First-principles data

| Formula | Space group | Functional | Elastic stiffness c33 [GPa] | Elastic stiffness c44 [GPa] | Poisson's ratio (Voigt–Reuss–Hill average) | Aggregate compressional wave velocity V_P [km/s] | Transverse acoustic velocity v_T in polycrystalline form [km/s] | Debye temperature from elastic wave velocities [K] |
|---|---|---|---|---|---|---|---|---|
| ScZn₂Al₃ | P6/mmm, hexagonal | PBEsol | 172.2 | 26.10 | 0.342 | 5.410 | 2.654 | 345.3 |